Computed values

Task: estimate the HSE06 hybrid DFT result for CdZnInOF5 [Pna21].
Answer: calculated E_g^dir 3.79 eV